Simulation summary

Q: What does r2SCAN meta-GGA give for tetragonal ordered Cs0.8K0.2F (I4/m)?
A: The unit cell volume (20 atoms) is 510.2 Å³.

Q: What does r2SCAN meta-GGA give for rock-salt AlP (Fm-3m)?
A: The volume of the unit cell is 128.2 Å³ and the number of atoms in the cell is 8.

Task: estimate the PET-OMat-S (machine-learned potential) result for MgCd3AsSe2I (P1).
Answer: volume of the conventional unit cell (Z = 1) 253.1 Å³

Task: estimate the rev-vdW-DF2 result for trigonal BiSiTe3 (P-31m).
Answer: cell volume V 336.1 Å³ and number of atoms in the cell 10

Task: estimate the r2SCAN+rVV10 result for NbAl2C3 (R-3m).
Answer: unit cell volume (hexagonal axes, Z = 24) 1620 Å³

Q: What does PET-MAD-S 1.6 (machine-learned potential) give for monoclinic CuF4In (C2/m)?
A: The volume of the conventional unit cell (12 atoms) is 169.7 Å³.

Q: What does PET-OMat-S (machine-learned potential) give for tetragonal NiPt3 (P4/mmm)?
A: The volume of the unit cell is 57.78 Å³ and the number of formula units Z is 1.

Task: estimate the HSE06 hybrid DFT result for InAlAs2 (P3m1).
Answer: conventional cell volume 102.1 Å³ and number of formula units Z 1